{"formula": "Sc3In2N5", "sg": "I4/mmm", "xc": "MACE-MPA-0 (machine-learned potential)", "unit cell volume [Å³]": 242.5, "number of formula units Z": 2, "volume per atom [Å³]": 12.13}